formula  symmetry  method  result
CuNpO4 (copper neptunium oxide)  P21/c, #14  r2SCAN  unit cell volume 154.2 Å³; number of atoms in the cell 12
intermetallic TaNbNi8Al2  P-4m2, #115  r2SCAN+rVV10  unit cell volume 144.6 Å³; number of formula units Z 1
LiScF4  C2/m  SevenNet-0 (machine-learned potential)  unit cell volume (Z = 2) 137.5 Å³; volume per atom 11.46 Å³
1T-TiSe2  -  PBE+D3(BJ)  unit cell volume (Z = 1) 61.48 Å³; volume per atom 20.49 Å³